We ran HSE06 hybrid DFT on CsGeVI6 in C2, no. 5 and found that its calculated smallest direct gap is 0.66 eV and its calculated electronic band gap Eg with SOC included is 0.50 eV.

When Sr2Sn3O8 in C2/m, no. 12 (temperature: 300 K) is calculated with r2SCAN meta-GGA, the a-axis lattice thermal conductivity of a single 100 nm grain is 4.0 W/m·K, the intragranular κ_lat along the b axis (grain size 100 nm) is 5.6 W/m·K and the c-axis κph within one 100 nm crystallite is 6.2 W/m·K.

When Pb3Se2I2 in C2/m, no. 12 is calculated with r2SCAN+rVV10, the CBM effective mass is 0.34 m0.

We ran PBEsol+SOC on MnHfSb2 in P-3m1 and found that its calculated band-gap energy is 0.00 eV.

When V3Te4 in C2/m is calculated with r2SCAN+SOC, the MAE/V is 0.90 MJ/m³, the E_MCA is 0.32 meV per magnetic atom, the anisotropy field Ba is 4.8 T, the magnetic hardness parameter κ is 2.24, the theoretical maximum energy product is 45 kJ/m³ and the magnetic polarization J (spin only) is 0.48 T.

When Cs3HoF6 in C2/m is calculated with r2SCAN meta-GGA (remark: 4f levels left out), the E above hull is 0.0 meV per atom and the theoretical density is 4.77 g/cm3.

When WMoPt4 in P4/mmm (+1.6% uniaxial strain along [001]) is calculated with DFT (PBEsol) (remark: without LO-TO splitting), the highest optical phonon frequency at Γ is 232 cm-1.

When SeS in C2 is calculated with r2SCAN+SOC, the thermoelectric power of the undoped crystal at 900 K with density-of-states scattering is -237 uV/K.

When ZrSi2 (010) [Cmcm] covered by HoTl (100) [Pm-3m] is calculated with r2SCAN+rVV10, the ideal work of separation (W_sep) is 4.52 J/m², the closest atomic contact across the interface is 2.90 Å and the ΔΦ (HoTl relative to ZrSi2) is -1.93 eV.

When Hf2Si deposited on Ge (001) is calculated with r2SCAN meta-GGA, the interfacial energy σ is 0.824 J/m².

We ran r2SCAN meta-GGA on Ba2Sr2Sn15 in R-3m, no. 166 and found that its intraband plasma frequency is 3.06 eV, its rms Fermi velocity ⟨v_F²⟩^(1/2) is 4.35 ×10⁵ m/s, its resistivity–mean free path product (ρλ) is 26.0 ×10⁻¹⁶ Ω m², its minimum plasma frequency is 2.92 eV, its largest principal value of ωp is 3.33 eV and its product of resistivity and electron mean free path along the most favourable axis is 24.0 ×10⁻¹⁶ Ω m².

When AuS in C2/m, no. 12 is calculated with r2SCAN+rVV10 and r2SCAN, the Fröhlich α (electrons) is 0.054, the electron polaron binding energy is 1.9 meV, the polaron-renormalized electron effective mass is 0.34 m0 and the effective LO phonon energy ħω_LO is 36 meV.

When Ac2NpO6 in Pnnm is calculated with r2SCAN+U, the mean atomic volume is 20.1 Å^3/atom.

When EuAg2Si2 in I4/mmm, no. 139 (+1.6% equibiaxial strain in (110)) is calculated with r2SCAN meta-GGA, the net spin moment is 1.35 μB per atom.

We ran r2SCAN meta-GGA on Pd3Co5 in Pmm2, no. 25 and found that its net spin moment is 1.33 μB per atom.

We ran HSE06 hybrid DFT on Si2ClF5 in I4mm, no. 107 and found that its lowest ω_opt(Γ) (< 0 if imaginary) is -68.69 cm-1.